W2Se3Te [R3m, no. 160] by rVV10 → unit-cell volume (hexagonal axes) 406.9 Å³, number of atoms in the cell 18, volume per atom 22.61 Å³